Within DFT-HSE06, cesium tellurate [I4/mmm] is found to have a unit cell volume (14 atoms) of 266.0 Å³.

Ti2MoNi [Fm-3m] was studied in DFT-r2SCAN, where its unit cell volume (Z = 4) equals 230.6 Å³.

Hg4TeSe3 [P-43m] was studied in PET-OMat-S (machine-learned potential), where its unit cell volume equals 258.5 Å³, its number of formula units Z equals 1 and its volume per atom equals 32.32 Å³.

MgZr2Au3 [P4/mmm] was studied in r²SCAN-L, where its unit cell volume (6 atoms) equals 114.4 Å³.